{"compound": "RbCrSe2", "space_group": "#166", "method": "PBEsol+SOC", "magnetic moment per formula unit [μB]": 3.00}
{"compound": "Mg5SeS4", "space_group": "#87", "method": "r2SCANh", "total magnetic moment [μB/formula unit]": 0.00}
{"compound": "indium niobate (InNbO4)", "space_group": "#12", "method": "HSE06", "magnetic moment per formula unit [μB]": 0.00}
{"compound": "GdInO3", "space_group": "R-3c", "method": "r²SCAN", "remark": "another spin order may be lower", "total magnetic moment per formula unit [μB]": 7.0}
{"compound": "K2Ba3Ta2Re2O13", "space_group": "Cmcm", "method": "r²SCAN", "net moment [μB per formula unit]": 0.00}
{"compound": "Fe2Co", "space_group": "#65", "method": "LDA", "net magnetic moment [μB per formula unit]": 6.56}
{"compound": "Rh8Co", "space_group": "#139", "method": "HSE06", "remark": "not the ground state", "net magnetic moment per formula unit [μB]": 6.47}
{"compound": "AgZr2Se4", "space_group": "#164", "method": "r2SCAN+D4", "total magnetic moment per formula unit [μB]": 0.00}
{"compound": "Cs2Rb2Co2O5", "space_group": "C2/c", "method": "r²SCAN", "total magnetic moment per formula unit [μB]": 0.00}
{"compound": "calcium perrhenate (CaRe2O8)", "space_group": "#147", "method": "r2SCAN0", "net moment per formula unit [μB]": 0.00}
{"compound": "TiGaF6", "space_group": "#148", "method": "OFR2", "net moment per formula unit [μB]": 1.00}
{"compound": "Ti2RuBi", "space_group": "#129", "method": "r²SCAN", "net magnetic moment per formula unit [μB]": 0.00}
{"compound": "KIn2Sn3", "space_group": "#164", "method": "r2SCAN+rVV10", "total magnetic moment [μB/formula unit]": 0.00}
{"compound": "CuMo3Te6", "space_group": "P3m1", "method": "r2SCAN+rVV10", "remark": "the magnetic order is undecided", "total magnetic moment [μB/formula unit]": 0.42}
{"compound": "Cs4Pb4Cl3F9", "space_group": "#99", "method": "r²SCAN", "total magnetic moment [μB per formula unit]": 0.00}
{"compound": "lanthanum ditelluride (LaTe2)", "space_group": "#28", "method": "r2SCAN+rVV10", "magnetic moment per formula unit [μB]": 0.00}